First-principles data

We ran DFT (r2SCAN) on BaPdAsO6 (P312) and found that its permittivity at 633 nm (ε1) is 4.5 and its permittivity at 633 nm (ε2) is 0.48. We ran DFT (r2SCAN) on Cu2InGe (P21/m) and found that its permittivity at 633 nm (ε1) is -16 and its permittivity at 633 nm (ε2) is 24. We ran DFT (r2SCAN) on MgPd4Ga3 (R3) and found that its permittivity at 633 nm (ε1) is -2.1 and its permittivity at 633 nm (ε2) is 19. We ran DFT (r2SCAN) on YbPd2Si2 (I4/mmm) and found that its permittivity at 633 nm (ε1) is -9.4 and its permittivity at 633 nm (ε2) is 13. When ScMgNi (I4mm) is calculated with DFT (r2SCAN), the permittivity at 633 nm (ε1) is -1.3 and the permittivity at 633 nm (ε2) is 11. When MnFeIr4Ga2 (P4/mmm) is calculated with DFT (r2SCAN), the permittivity at 633 nm (ε1) is 11 and the permittivity at 633 nm (ε2) is 22. We ran DFT (r2SCAN) on Sc3Ir4Zn (P4/mmm) and found that its permittivity at 633 nm (ε1) is -6.1 and its permittivity at 633 nm (ε2) is 15. When Ba2SbO2Se2 (I4/mmm) is calculated with DFT (r2SCAN), the permittivity at 633 nm (ε1) is 7.4 and the permittivity at 633 nm (ε2) is 1.6. When Ti2Ni4Zn3 (C2/m) is calculated with DFT (r2SCAN), the permittivity at 633 nm (ε1) is 6.1 and the permittivity at 633 nm (ε2) is 25. When CaPd2Zn2 (I4/mmm) is calculated with DFT (r2SCAN), the permittivity at 633 nm (ε1) is -12 and the permittivity at 633 nm (ε2) is 11. We ran DFT (r2SCAN) on VAl12 (Im-3) and found that its permittivity at 633 nm (ε1) is -22 and its permittivity at 633 nm (ε2) is 45. We ran DFT (r2SCAN) on Ti3Rh4Au (P4/mmm) and found that its permittivity at 633 nm (ε1) is 7.5 and its permittivity at 633 nm (ε2) is 34. When Zr3SiO (Cmcm) is calculated with DFT (r2SCAN), the permittivity at 633 nm (ε1) is 3.3 and the permittivity at 633 nm (ε2) is 20. We ran DFT (r2SCAN) on Y4Rh2In5 (P2/m) and found that its permittivity at 633 nm (ε1) is -7.8 and its permittivity at 633 nm (ε2) is 14. We ran DFT (r2SCAN) on ErNi4B (P6/mmm) and found that its permittivity at 633 nm (ε1) is -5.5 and its permittivity at 633 nm (ε2) is 27. When MoAs2S (C2/m) is calculated with DFT (r2SCAN), the permittivity at 633 nm (ε1) is 9.2 and the permittivity at 633 nm (ε2) is 11.